{"compound": "Bi3GaTe6", "space_group": "Cm", "method": "r2SCAN+rVV10", "remark": "the magnetic order is undecided", "total magnetization per formula unit [μB]": 0.11}
{"compound": "MnCoS2", "space_group": "R-3m", "method": "PBEsol", "remark": "other calculations of this phase find no net moment", "total magnetic moment [μB per formula unit]": 4.40}
{"compound": "NaCu3S8", "space_group": "R-3", "method": "r2SCAN", "magnetic moment per formula unit [μB]": 0.00}
{"compound": "Sc4TiO8", "space_group": "Amm2", "method": "r2SCAN", "net magnetisation [μB per formula unit]": 0.00}
{"compound": "Th2Sb2AsS", "space_group": "P4mm", "method": "r2SCAN+rVV10", "magnetic moment per formula unit [μB]": 0.00}
{"compound": "Mn2SBr2", "space_group": "I-4m2", "method": "r2SCAN+rVV10", "magnetic moment [μB per formula unit]": 0.00}
{"compound": "FeAlO3", "space_group": "R-3", "method": "PBE", "magnetic moment per formula unit [μB]": 0.00}
{"compound": "NiIr2", "space_group": "Pnma", "method": "r2SCAN", "total spin moment [μB per formula unit]": 1.14}